1. (331) Rh₂HfSc surface in No. 225: DFT-r2SCAN E_vac − E_F 3.72 eV
2. (110) Zn₂MgTe₃ surface in No. 20, film 11.8 angstroms in thickness: HISS surface ionization potential (IP) 6.41 eV
3. Y3Ag4In2 in C2/m: DFT-r2SCAN average volume per atom 23.1 Å³/atom
4. NbCr2SeS5 in Cm: r2SCAN+rVV10 ρ_calc 4.246 g/cm³, mean nearest-neighbour distance 2.380 Å, length of lattice vector a 12.76 Å, unit cell dimension b 3.414 Å, c lattice constant 8.159 Å, conventional unit-cell parameter β 106.3 °
5. CsBa2Cr2F11 in I4/mmm: r2SCAN+U calculated E_g 4.11 eV
6. C₁₆H₁₀O₁₀Zn₂ in No. 2: r2SCAN+rVV10 electron effective mass in a direction tilted 4 degrees from the a axis 3.4 m0, effective electron mass at 14° to the b* axis 25 m0
7. NiFeGe in No. 11: DFT-r2SCAN Ge 4p orbital occupancy per atom 3.1, mean energy of the filled germanium 4p states measured from the Fermi level -4.53 eV
8. Zn2GeF8 in C2/m: DFT-r2SCAN elastic tensor component C44 25.2 GPa, elastic tensor component C55 14.7 GPa, elastic tensor component C66 18.9 GPa, elastic tensor component C15 -15.0 GPa, elastic tensor component C25 -1.8 GPa, elastic tensor component C35 -1.9 GPa
9. Bi5CuS8 in C2, holes: HSE06 + SOC Seebeck coefficient at 900 K and a carrier concentration of 1e+18 cm⁻³ -88 μV K⁻¹, Seebeck coefficient at 900 K and a carrier concentration of 1e+19 cm⁻³ 30 μV K⁻¹, Seebeck coefficient at 900 K and a carrier concentration of 1e+20 cm⁻³ 259 μV K⁻¹, Seebeck coefficient at 900 K and a carrier concentration of 1e+21 cm⁻³ 106 μV K⁻¹
10. C₁₃H₁₃FN₂OS in No. 2: r2SCAN+rVV10 calculated E_g 2.78 eV
11. Ga₃RhBa₄ in No. 25: DFT-r2SCAN optical dielectric constant (real part, 633 nm) 1.1, ε_2 at 633 nm 15
12. Ga8TeSe7 in P3m1: PET-MAD-S 1.6+D3(BJ) (machine-learned potential) min. optical phonon freq. at Γ (imag. as negative) 12.25 cm^-1
13. Sn₈O₁₃P₂ in No. 12: DFT-r2SCAN rate of change of the band gap with pressure 41.1 meV/GPa, calculated V(dE_g/dV) -1.11 eV, calculated logarithmic volume derivative of the minimum direct bandgap 0.08 eV, inverse volume compressibility 26.9 GPa
14. AlFe₄VSi₂ in No. 166, Ta replacing vanadium, 1 in every 4 substituted: DFT-HSE06 calculated largest spacing between adjacent energy levels near the Fermi level 1.437 eV, calculated HOMO-LUMO energy gap ΔE_HL 1.437 eV
15. non-crystalline Hf₀.₄₄Ta₀.₂₉Al₀.₂₂Sc₀.₀₅O₂.₀₁: r2SCAN+rVV10 (remark: a learned potential made the glass) mean Z*_Al 3.05 e, mean Z*_Hf 4.97 e, mean Z*_O -2.37 e, mean Z*_Sc 3.91 e, mean Z*_Ta 5.81 e
16. Fe₀.₂₅Sn₀.₇₅Pt₃ in No. 221, random solid solution: DFT-r2SCAN energy of mixing 9.2 meV/atom, interaction parameter Ω 0.197 eV per shared site, ρ_calc 17.96 g/cm³, (V − V_Vegard)/V_Vegard 0.2 %
17. Nb₃FeS₆ in No. 182: DFT-r2SCAN net magnetic moment μ 0.00 Bohr magnetons per atom
18. In₂Ti₆CO in No. 225: DFT-r2SCAN average Bader volume of Ti 11.8 Å³, average Bader volume of In 27.6 Å³, average Bader volume of C 14.0 Å³, average Bader volume of O 10.3 Å³
19. IrScSi in No. 189, 193Ir Mössbauer parameters: DFT-r2SCAN Ir IS vs. Ir metal 0.30 mm/s
20. Bi (0001)/TlBiTe₂ (0001) interface: r2SCAN+rVV10 (remark: this method failed a lab check: work of separation) work of separation 0.39 J/m^2
21. CaCrSi2O6 in C2/c: r2SCAN+U rate of change of the band gap with pressure -22.9 meV/GPa, calculated V(dE_g/dV) 2.27 eV, calculated logarithmic volume derivative of the minimum direct bandgap 2.39 eV, logarithmic derivative of the magnetic moment with respect to volume 0.10, inverse volume compressibility 99.0 GPa
22. La3ZnGaSe7 in P63, Zn vacancy, in the growth that favours it most: r2SCAN+rVV10 with HSE06 band edges energy of formation for net charge +2 with the electron chemical potential at the VBM 1.09 eV, energy of formation for net charge +1 with the electron chemical potential at the VBM 1.18 eV, energy of formation for net charge 0 with the electron chemical potential at the VBM 1.40 eV, energy of formation for net charge -1 with the electron chemical potential at the VBM 1.65 eV, energy of formation for net charge -2 with the electron chemical potential at the VBM 2.20 eV
23. SnSc₄S₂ in No. 141: r2SCAN+rVV10 average volume per atom 21.1 Å³/atom
24. R-3m Bi2GeTe4(0001) on Fm-3m ZrO2(111): r2SCAN+rVV10 work of separation 0.31 J/m^2, shortest interfacial contact distance 3.25 Å, interface dipole barrier 0.04 eV
25. (011̄) AgBSe₂ surface in No. 2, outermost layer Se, subsurface Ag: r2SCAN+rVV10 mean of the two principal surface stresses (tension positive) -0.1 N/m
26. Au₄GeAs₇ in No. 1: DFT-r2SCAN shear modulus G 21 GPa, Young's modulus (Y) 57 GPa
27. CuAg₃F₈ in No. 21: DFT-r2SCAN (remark: may be too low, without LO-TO splitting) phonon cutoff frequency 498 cm^-1
28. BaPtAs in P-6m2: DFT-PBEsol ΔE_f -0.98 eV/atom
29. Ho3TaO7 in C2221: DFT-r2SCAN (remark: 4f levels left out) energy above the convex hull 0.0 meV/atom, ρ_calc 9.09 g/cm³, formation energy with SOC -3.743 eV/atom
30. LaBa₃ in No. 187: DFT-r2SCAN lanthanum electric field gradient (V_zz) 2.70 ×10²¹ V/m², La-site field-gradient asymmetry parameter 0.00, magnitude of e²qQ/h at the La site 13.5 MHz, highest nuclear quadrupole resonance frequency of lanthanum 2.88 MHz
31. Bi₆ThCe₂Sr₃ in No. 12: r2SCAN+rVV10 net magnetic moment μ 0.00 Bohr magnetons per atom
32. Mg₃PCl₃ in No. 221: DFT-PBEsol Poisson's ratio (Hill) 0.229, longitudinal sound speed in the polycrystalline material 6.539 km s⁻¹, isotropic aggregate V_S 3.877 km s⁻¹, θ_D from elastic constants 471.3 K